Q: What does r2SCAN give for thiogallate-type CdAl₂S₄ (T = 600 K)?
A: The κ_L along a is 3.1 W/m·K, the lattice thermal conductivity κ_l in the b direction is 3.1 W/m·K and the LTC along the c-axis is 3.0 W/m·K.

Task: estimate the r2SCAN result for Cu₃N in No. 221 (T = 300 K).
Answer: κ_L 9.6 W/m·K, isotope-pure lattice thermal conductivity (LTC) 9.8 W/m·K, lattice thermal conductivity at a grain size of 100 nm 7.8 W/m·K, lattice contribution to the thermal diffusivity 3.8 mm²/s, isochoric heat capacity per unit volume 2.56 MJ/(m³ K) and mode-heat-capacity-weighted average anharmonic linewidth as a percentage of frequency 1.4

Task: estimate the r2SCAN result for Na₄Cd₂Si₃O₁₀ in No. 15 (T = 600 K).
Answer: κ_L along a 1.3 W/m·K, lattice thermal conductivity κ_l in the b direction 1.3 W/m·K and LTC along the c-axis 1.7 W/m·K

Q: What does r2SCAN+U give for CoAlO₃ in No. 148 (T = 600 K)?
A: The κ_L is 17 W/m·K, the isotope-pure lattice thermal conductivity (LTC) is 17 W/m·K, the lattice thermal conductivity at a grain size of 100 nm is 12 W/m·K, the lattice contribution to the thermal diffusivity is 4.0 mm²/s, the isochoric heat capacity per unit volume is 4.29 MJ/(m³ K) and the mode-heat-capacity-weighted average anharmonic linewidth as a percentage of frequency is 1.1.

Q: What does r2SCAN+U give for Ba₄Mn₂O₇ in No. 64 (T = 300 K)?
A: The κ_L is 4.9 W/m·K, the isotope-pure lattice thermal conductivity (LTC) is 4.9 W/m·K, the lattice thermal conductivity at a grain size of 100 nm is 3.1 W/m·K, the lattice contribution to the thermal diffusivity is 2.3 mm²/s, the isochoric heat capacity per unit volume is 2.17 MJ/(m³ K) and the mode-heat-capacity-weighted average anharmonic linewidth as a percentage of frequency is 2.1.

Q: What does r2SCAN give for K₂MgMo₂O₈·2H₂O in No. 2 (T = 300 K)?
A: The κ_L is 1.8 W/m·K, the isotope-pure lattice thermal conductivity (LTC) is 1.8 W/m·K, the lattice thermal conductivity at a grain size of 100 nm is 1.6 W/m·K, the lattice contribution to the thermal diffusivity is 0.85 mm²/s and the isochoric heat capacity per unit volume is 2.10 MJ/(m³ K).

Task: estimate the r2SCAN+rVV10 result for TlSmS₂ in No. 166 (T = 300 K).
Answer: κ_L 2.0 W/m·K, isotope-pure lattice thermal conductivity (LTC) 2.0 W/m·K, lattice thermal conductivity at a grain size of 100 nm 1.6 W/m·K, lattice contribution to the thermal diffusivity 1.4 mm²/s, isochoric heat capacity per unit volume 1.47 MJ/(m³ K) and mode-heat-capacity-weighted average anharmonic linewidth as a percentage of frequency 3.8

Q: What does r2SCAN give for RhSnS in No. 14 (T = 600 K)?
A: The κ_L along a is 6.9 W/m·K, the lattice thermal conductivity κ_l in the b direction is 6.5 W/m·K and the LTC along the c-axis is 6.9 W/m·K.

Task: estimate the r2SCAN result for Zn₂MoO₄(TeO₃) in No. 4 (T = 300 K).
Answer: κ_L 1.4 W/m·K, isotope-pure lattice thermal conductivity (LTC) 1.4 W/m·K, lattice thermal conductivity at a grain size of 100 nm 1.2 W/m·K, lattice contribution to the thermal diffusivity 0.64 mm²/s, isochoric heat capacity per unit volume 2.25 MJ/(m³ K) and mode-heat-capacity-weighted average anharmonic linewidth as a percentage of frequency 4.2

Q: What does r2SCAN give for AlO(OH) in No. 31 (T = 600 K)?
A: The κ_L is 13 W/m·K, the isotope-pure lattice thermal conductivity (LTC) is 13 W/m·K, the lattice thermal conductivity at a grain size of 100 nm is 11 W/m·K, the lattice contribution to the thermal diffusivity is 2.8 mm²/s, the isochoric heat capacity per unit volume is 4.44 MJ/(m³ K) and the mode-heat-capacity-weighted average anharmonic linewidth as a percentage of frequency is 2.2.

Q: What does r2SCAN+rVV10 give for BaDy₂S₄ in No. 62 (T = 300 K)?
A: The κ_L along a is 2.6 W/m·K, the lattice thermal conductivity κ_l in the b direction is 5.5 W/m·K and the LTC along the c-axis is 2.8 W/m·K.

Task: estimate the r2SCAN+rVV10 result for monoclinic GeAs (T = 300 K).
Answer: κ_L along a 5.1 W/m·K, lattice thermal conductivity κ_l in the b direction 29 W/m·K and LTC along the c-axis 6.9 W/m·K

Task: estimate the r2SCAN result for SrAs₂O₆ in No. 162 (T = 300 K).
Answer: κ_L 13 W/m·K, isotope-pure lattice thermal conductivity (LTC) 13 W/m·K, lattice thermal conductivity at a grain size of 100 nm 9.2 W/m·K, lattice contribution to the thermal diffusivity 5.6 mm²/s, isochoric heat capacity per unit volume 2.33 MJ/(m³ K) and mode-heat-capacity-weighted average anharmonic linewidth as a percentage of frequency 0.97

Task: estimate the r2SCAN+U result for HoVO₃ in No. 62 (T = 300 K).
Answer: κ_L 6.6 W/m·K, isotope-pure lattice thermal conductivity (LTC) 6.7 W/m·K, lattice thermal conductivity at a grain size of 100 nm 4.2 W/m·K, lattice contribution to the thermal diffusivity 2.3 mm²/s, isochoric heat capacity per unit volume 2.92 MJ/(m³ K) and mode-heat-capacity-weighted average anharmonic linewidth as a percentage of frequency 1.9

Task: estimate the r2SCAN result for YAlO2S in P4mm (at 600 K).
Answer: κ_L 11 W/m·K, isotope-pure lattice thermal conductivity (LTC) 11 W/m·K, lattice thermal conductivity at a grain size of 100 nm 7.4 W/m·K, lattice contribution to the thermal diffusivity 4.1 mm²/s, isochoric heat capacity per unit volume 2.64 MJ/(m³ K) and mode-heat-capacity-weighted average anharmonic linewidth as a percentage of frequency 2.4

Q: What does r2SCAN give for 6H-BaTcO₃ in No. 194 (T = 600 K)?
A: The κ_L is 2.8 W/m·K, the isotope-pure lattice thermal conductivity (LTC) is 2.8 W/m·K, the lattice thermal conductivity at a grain size of 100 nm is 2.3 W/m·K, the lattice contribution to the thermal diffusivity is 0.97 mm²/s, the isochoric heat capacity per unit volume is 2.88 MJ/(m³ K) and the mode-heat-capacity-weighted average anharmonic linewidth as a percentage of frequency is 3.3.

Q: What does r2SCAN give for MgAl₃SiO₆(BO₃) in No. 62 (T = 600 K)?
A: The κ_L is 5.8 W/m·K, the isotope-pure lattice thermal conductivity (LTC) is 5.9 W/m·K, the lattice thermal conductivity at a grain size of 100 nm is 4.6 W/m·K, the lattice contribution to the thermal diffusivity is 1.8 mm²/s, the isochoric heat capacity per unit volume is 3.24 MJ/(m³ K) and the mode-heat-capacity-weighted average anharmonic linewidth as a percentage of frequency is 2.1.

Task: estimate the r2SCAN result for MoAl₄ in No. 8 (T = 600 K) (remark: metallic, and in good metals electrons carry most of the heat; the lattice part leaves out scattering by electrons, so may be too high).
Answer: κ_L 2.3 W/m·K, isotope-pure lattice thermal conductivity (LTC) 2.3 W/m·K, lattice thermal conductivity at a grain size of 100 nm 2.0 W/m·K, lattice contribution to the thermal diffusivity 0.92 mm²/s, isochoric heat capacity per unit volume 2.53 MJ/(m³ K) and mode-heat-capacity-weighted average anharmonic linewidth as a percentage of frequency 3.3

Task: estimate the r2SCAN result for Sr₃YIrO₆ in No. 167 (T = 600 K).
Answer: κ_L along a 2.3 W/m·K, lattice thermal conductivity κ_l in the b direction 2.3 W/m·K and LTC along the c-axis 3.9 W/m·K

Task: estimate the r2SCAN result for SrAl2(P2O7)2 in P-1 (at 600 K).
Answer: κ_L 2.5 W/m·K, isotope-pure lattice thermal conductivity (LTC) 2.5 W/m·K, lattice thermal conductivity at a grain size of 100 nm 2.4 W/m·K, lattice contribution to the thermal diffusivity 0.83 mm²/s, isochoric heat capacity per unit volume 3.07 MJ/(m³ K) and mode-heat-capacity-weighted average anharmonic linewidth as a percentage of frequency 3.2

Task: estimate the r2SCAN result for BiGeSbO₆ in No. 149 (T = 300 K).
Answer: κ_L 6.3 W/m·K, isotope-pure lattice thermal conductivity (LTC) 6.4 W/m·K, lattice thermal conductivity at a grain size of 100 nm 4.6 W/m·K, lattice contribution to the thermal diffusivity 2.6 mm²/s, isochoric heat capacity per unit volume 2.43 MJ/(m³ K) and mode-heat-capacity-weighted average anharmonic linewidth as a percentage of frequency 1.4

Task: estimate the r2SCAN+U result for Fe₂O₂(TeO₃) in No. 14 (T = 300 K).
Answer: κ_L 4.5 W/m·K, isotope-pure lattice thermal conductivity (LTC) 4.5 W/m·K, lattice thermal conductivity at a grain size of 100 nm 2.9 W/m·K, lattice contribution to the thermal diffusivity 1.8 mm²/s, isochoric heat capacity per unit volume 2.54 MJ/(m³ K) and mode-heat-capacity-weighted average anharmonic linewidth as a percentage of frequency 2.2

Q: What does r2SCAN give for Sr4HfO6 in R-3c (at 300 K)?
A: The κ_L along a is 2.5 W/m·K, the lattice thermal conductivity κ_l in the b direction is 2.5 W/m·K and the LTC along the c-axis is 3.8 W/m·K.

Q: What does r2SCAN+U give for Mn2GeO4 in Pnma (at 600 K)?
A: The κ_L is 2.1 W/m·K, the isotope-pure lattice thermal conductivity (LTC) is 2.1 W/m·K, the lattice thermal conductivity at a grain size of 100 nm is 1.8 W/m·K, the lattice contribution to the thermal diffusivity is 0.66 mm²/s, the isochoric heat capacity per unit volume is 3.15 MJ/(m³ K) and the mode-heat-capacity-weighted average anharmonic linewidth as a percentage of frequency is 7.3.

Task: estimate the r2SCAN result for BiB2O4F in P32 (at 600 K).
Answer: κ_L along a 1.4 W/m·K, lattice thermal conductivity κ_l in the b direction 1.4 W/m·K and LTC along the c-axis 2.2 W/m·K

Task: estimate the r2SCAN result for Sr₂SnO₄ in No. 55 (T = 600 K).
Answer: κ_L 4.4 W/m·K, isotope-pure lattice thermal conductivity (LTC) 4.4 W/m·K, lattice thermal conductivity at a grain size of 100 nm 3.2 W/m·K, lattice contribution to the thermal diffusivity 1.6 mm²/s, isochoric heat capacity per unit volume 2.66 MJ/(m³ K) and mode-heat-capacity-weighted average anharmonic linewidth as a percentage of frequency 4.6

Task: estimate the r2SCAN result for Sr₂VN₃ in No. 15 (T = 300 K).
Answer: κ_L 1.8 W/m·K, isotope-pure lattice thermal conductivity (LTC) 1.8 W/m·K, lattice thermal conductivity at a grain size of 100 nm 1.6 W/m·K, lattice contribution to the thermal diffusivity 0.88 mm²/s, isochoric heat capacity per unit volume 2.03 MJ/(m³ K) and mode-heat-capacity-weighted average anharmonic linewidth as a percentage of frequency 3.2

Task: estimate the r2SCAN result for MgZn₃(CO₃)₄ in No. 148 (T = 300 K).
Answer: κ_L along a 4.7 W/m·K, lattice thermal conductivity κ_l in the b direction 4.7 W/m·K and LTC along the c-axis 5.0 W/m·K

Task: estimate the r2SCAN+U result for LuNiO3 in P21/c (at 600 K).
Answer: κ_L 3.1 W/m·K, isotope-pure lattice thermal conductivity (LTC) 3.1 W/m·K, lattice thermal conductivity at a grain size of 100 nm 2.6 W/m·K, lattice contribution to the thermal diffusivity 0.83 mm²/s, isochoric heat capacity per unit volume 3.76 MJ/(m³ K) and mode-heat-capacity-weighted average anharmonic linewidth as a percentage of frequency 4.0

Q: What does r2SCAN give for Ta3B4 in Immm (at 600 K) (remark: metallic, and in good metals electrons carry most of the heat; by r2SCAN, their part is 76 W/(m K) at 300 K; the lattice part leaves out scattering by electrons, so may be too high)?
A: The κ_L along a is 24 W/m·K, the lattice thermal conductivity κ_l in the b direction is 20 W/m·K and the LTC along the c-axis is 16 W/m·K.

Task: estimate the r2SCAN result for InRuO4 in P21/c (at 600 K).
Answer: κ_L along a 5.5 W/m·K, lattice thermal conductivity κ_l in the b direction 5.0 W/m·K and LTC along the c-axis 5.7 W/m·K

Task: estimate the r2SCAN+U result for La₃YFe₄O₁₂ in No. 6 (T = 300 K).
Answer: κ_L along a 5.0 W/m·K, lattice thermal conductivity κ_l in the b direction 4.5 W/m·K and LTC along the c-axis 3.9 W/m·K